Ba7Nb6O21 in R-3m, (0001) facet by r²SCAN (remark: on (0001), next to Ba, Nb and O) => r2SCAN H2(g) dissociative chemisorption barrier 1.97 eV, energy barrier for H2 dissociation from the molecularly adsorbed state (r²SCAN) 2.07 eV, r2SCAN transition-state energy for H2 dissociation 1.97 eV
güggenite (Cu2MgO3), (110) facet by r²SCAN (remark: on (110), next to Cu) => r2SCAN H2(g) dissociative chemisorption barrier 0.306 eV, energy barrier for H2 dissociation from the molecularly adsorbed state (r²SCAN) 0.42 eV, r2SCAN transition-state energy for H2 dissociation 0.31 eV